Formula; Symmetry; Theory; Calculated E_g^dir (with SOC) [eV]
gold aluminum telluride (AuAl5Te8); P-42m; r2SCAN+rVV10; 1.23
Bi2 I1 O4 Y1; P4/mmm; r2SCAN; 1.56